Calculated properties

intermetallic WCo in #166; PBEsol+DMFT; linear specific heat coefficient γ 8.326 mJ/(mol K²)
strontium metatantalate (SrTa2O6) in #12; r2SCAN; phonon contribution to the entropy (T = 50 K) 16.2 J/(mol K); phonon contribution to the entropy (T = 100 K) 54.9 J/(mol K); phonon contribution to the entropy (T = 200 K) 130.5 J/(mol K); phonon contribution to the entropy (T = 298 K) 192.6 J/(mol K); phonon contribution to the entropy (T = 600 K) 325.8 J/(mol K); phonon contribution to the entropy (T = 1000 K) 434.7 J/(mol K)